Computed values

| crystal | symmetry | functional | result |
|---|---|---|---|
| intermetallic V6Rh5Pd | #6 | r2SCAN | ΔE_hull 31 meV atom⁻¹; cohesion energy 5.33 eV per atom; N(E_F) 0.54 per eV per atom; Sommerfeld constant without mass enhancement 15.1 mJ/(mol K²); mass per unit volume 9.44 g/cc |
| lanthanum gold aluminum germanide (LaAu2AlGe) | #129 | r2SCAN | ΔE_hull 0.0 meV atom⁻¹; cohesion energy 4.44 eV per atom; N(E_F) 0.34 per eV per atom; Sommerfeld constant without mass enhancement 4.00 mJ/(mol K²); mass per unit volume 10.09 g/cc; E_form (SOC) -0.813 eV per atom |